Simulation summary

| compound | space group | functional | remark | result |
|---|---|---|---|---|
| Au3CsS2 | P-3m1 | r²SCAN | - | net moment 0.00 μB per formula unit |
| NiPtCo2 | I4/mmm | HSE12s | another spin order may be lower | magnetic moment per formula unit 5.70 μB |
| Am6PuO12 | R-3 | r²SCAN | - | total magnetic moment 38.0 μB per formula unit |
| Fe3LaB4O12 | R32 | rSCAN | not the ground state | total magnetic moment 15.0 μB/formula unit |
| Cu2VSc8 | C2/m | r²SCAN | another spin order may be lower | total magnetic moment 2.88 μB per formula unit |
| WNiBiNaO6 | P21 | HSE | - | magnetic moment 0.00 μB per formula unit |
| GaMnRu2 | P4/mmm | r²SCAN | - | total magnetic moment 0.00 μB/formula unit |
| Co4HoTb | F-43m | r²SCAN | 4f moments left out | net moment 4.01 μB/formula unit |
| perovskite KNiF3 | Pm-3m | vdW-DF3-opt2 | in its own antiferromagnetic order | total magnetic moment per formula unit 0.00 μB |
| BiYK2Se4 | P2/m | r²SCAN+rVV10 | - | magnetic moment per formula unit 0.00 μB |
| Sb2O3 | Pnma | r²SCAN | - | net moment 0.00 μB/formula unit |
| MgCuO2 | Amm2 | LDA | - | net magnetic moment 0.17 μB/formula unit |